Simulation summary

r2SCAN shifted to the HSE06 gap gives NaBaB9O15 (space group R3c) a refractive index at long wavelengths of 1.53, an electronic permittivity of 2.33, a refractive index at 589 nm of 1.54, a birefringence at long wavelengths of 0.004, a birefringence at 589 nm of 0.004 and a Abbe number of 82.
r2SCAN shifted to the HSE06 gap + spin-orbit coupling predicts that Tl2PbCl2F2 (space group I4/mmm) has a refractive index at long wavelengths of 2.06, an electronic permittivity of 4.24, a refractive index at 589 nm of 2.16, a birefringence at long wavelengths of 0.170, a birefringence at 589 nm of 0.205 and a Abbe number of 13.
r2SCAN+rVV10 shifted to the HSE06 gap gives Ba4SiBr4 (space group C2/m) a refractive index at long wavelengths of 2.48, an electronic permittivity of 6.13, a refractive index at 589 nm of 2.28, a birefringence at long wavelengths of 0.298, a birefringence at 589 nm of 0.321 and an onset of direct absorption at 1 per μm of 1.11 eV.
r2SCAN shifted to the HSE06 gap predicts that Rb2LiSbF6 (space group Fm-3m) has a refractive index at long wavelengths of 1.62, an electronic permittivity of 2.62, a refractive index at 589 nm of 1.64, a Abbe number of 34, an onset of direct absorption at 1 per μm of 5.78 eV and a calculated onset above band gap of 0.34 eV.